Simulation summary

HSE06 predicts that the O self-interstitial (Oᵢ) in tetragonal Y₂O₂Te (I4/mmm) (remark: further charges may be stable) has a transition level above valence band (0/-2) of 0.95 eV and a transition level below conduction band (0/-2) of 0.70 eV. DD-RSH-CAM predicts that a Se-site vacancy (V(Se)) in monoclinic Cu₂B₂SeS₃ (C2) has a transition level above valence band (+2/0) of 1.01 eV, a transition level below conduction band (+2/0) of 1.88 eV, a transition level above valence band (0/-1) of 1.51 eV, a transition level below conduction band (0/-1) of 1.38 eV, a transition level above valence band (-1/-2) of 2.29 eV and a transition level below conduction band (-1/-2) of 0.60 eV. r2SCAN gives a Lu–Mg defect pair (Lu(Hf)–Mg(Hf)) in monoclinic HfO₂ (remark: the host may rearrange around Lu_Hf–Mg_Hf(-1)) a transition level above valence band (-1/-3) of 0.79 eV. HSE06 gives the O self-interstitial (Oᵢ) in orthorhombic Ca₂PdO₄ (Pbam) (remark: further charges may be stable) a transition level above valence band (0/-1) of 2.16 eV and a transition level below conduction band (0/-1) of 0.28 eV. r2SCAN predicts that a P-for-O substitution (P(O)) in melt-quenched amorphous Si₃₃.₃₃O₆₆.₆₇ (average over sites) (remark: the same calculation in HSE06 failed its lab check; a learned potential made the glass) has a transition level above valence band (+1/0) of 1.66 eV and a transition level above valence band (0/-1) of 4.02 eV. HSE06 gives an Al-for-Sn substitution (Al(Sn)) in cubic SnS₂ (Fd3̄m) a transition level above valence band (+1/-1) of 0.71 eV and a transition level below conduction band (+1/-1) of 1.37 eV. r²SCAN with HSE06 band edges predicts that a Si-on-Zr antisite defect (Si(Zr)) in zircon-type ZrSiO₄ has a transition level above valence band (+1/0) of 1.10 eV, a transition level below conduction band (+1/0) of 5.35 eV, a transition level above valence band (0/-1) of 5.05 eV, a transition level below conduction band (0/-1) of 1.40 eV, a transition level above valence band (-1/-2) of 5.44 eV and a transition level below conduction band (-1/-2) of 1.01 eV. HSE06 predicts that an interstitial H atom (Hᵢ) in tetragonal BeSiP₂ (I4̄2d) has a transition level above valence band (+1/-1) of 1.33 eV and a transition level below conduction band (+1/-1) of 0.54 eV. HSE06 predicts that a N-on-C antisite defect (N(C)) in monoclinic Ho₂Si₄CN₆ (P2₁/c) (remark: 4f levels left out) has a transition level above valence band (+1/-1) of 3.86 eV and a transition level below conduction band (+1/-1) of 0.57 eV. r²SCAN with HSE06 band edges predicts that a Mg-for-Al substitution (Mg(Al)) in tetragonal Ag₂AlBSe₄ (I4̄) has a transition level above valence band (0/-1) of 0.21 eV and a transition level below conduction band (0/-1) of 2.15 eV. r²SCAN with HSE06 band edges predicts that a Mo-for-As substitution (Mo(As)) in monoclinic Zn₄O(AsO₄)₂ (P2₁/c) (on the 4e position, fractional coordinates 0.34, 0.5, 0.73) (remark: further charges may be stable) has a transition level above valence band (+1/0) of 3.00 eV and a transition level below conduction band (+1/0) of 0.80 eV. DD-RSH-CAM gives an O-site vacancy (V(O)) in monoclinic Ca₂B₆O₁₁ (P2₁/c) (on the 4e position, fractional coordinates 0.07, 0.2, 0.15) a transition level above valence band (+2/0) of 5.80 eV and a transition level below conduction band (+2/0) of 4.16 eV. r²SCAN with HSE06 band edges gives a F-for-O substitution (F(O)) in monoclinic SrAl₄O₇ (C2/c) (on the 4e position, fractional coordinates 0, 0.47, 0.25) (remark: further charges may be stable) a transition level above valence band (+1/-1) of 5.10 eV and a transition level below conduction band (+1/-1) of 0.45 eV. r²SCAN with HSE06 band edges predicts that Mg on Sn's site in MgSn2O3 (Pnma) (site 4c at 0.27 0.25 0.5) (remark: further charges may be stable) has a transition level above valence band (0/-2) of 1.33 eV and a transition level below conduction band (0/-2) of 0.29 eV. HSE06 predicts that a N-for-C substitution (N(C)) in hexagonal Al₄SiC₄ (P6₃mc) (Wyckoff site 2b, x = 1/3, y = 2/3, z = 0.98) (remark: further charges may be stable) has a transition level above valence band (+1/0) of 1.91 eV and a transition level below conduction band (+1/0) of 0.02 eV.